r²SCAN+rVV10 shifted to the HSE06 gap predicts that RbTlAu2Se2 (Amm2) has a long-wavelength refractive index of 2.63, an electronic contribution to the dielectric constant of 6.90, a n(589 nm) of 2.94, a zero-frequency electronic birefringence Δn(0) of 0.313, an optical anisotropy Δn (589 nm) of 0.353 and a direct optical absorption onset E_onset at 1 μm⁻¹ of 1.87 eV.
r²SCAN shifted to the HSE06 gap gives BaSn2F10 (C2/c) a long-wavelength refractive index of 1.50, an electronic contribution to the dielectric constant of 2.25, a n(589 nm) of 1.51, a zero-frequency electronic birefringence Δn(0) of 0.019, an optical anisotropy Δn (589 nm) of 0.020 and a constringence of 82.
r²SCAN shifted to the HSE06 gap predicts that HgPu(PO4)2 (C2/m) has a long-wavelength refractive index of 1.74, an electronic contribution to the dielectric constant of 3.01, a n(589 nm) of 1.77, a zero-frequency electronic birefringence Δn(0) of 0.075, an optical anisotropy Δn (589 nm) of 0.088 and a constringence of 31.
r²SCAN shifted to the HSE06 gap + SOC gives NaTl2Al3F12 (R-3m) a long-wavelength refractive index of 1.55, an electronic contribution to the dielectric constant of 2.40, a n(589 nm) of 1.57, a zero-frequency electronic birefringence Δn(0) of 0.005, an optical anisotropy Δn (589 nm) of 0.006 and a constringence of 44.